First-principles data

r²SCAN+rVV10 run on lutetium(III) chloride (space group C2/m) finished: conduction-band effective mass along b = 0.90 m0, electron effective mass at 11° from [101] = 1.1 m0, electron effective mass at 14° from [101̄] = 1.9 m0
r²SCAN+rVV10 run on BaLa₂S₄ (space group I4̄2d) finished: in-plane electron effective mass m*ab = 0.68 m0, electron effective mass along c = 0.96 m0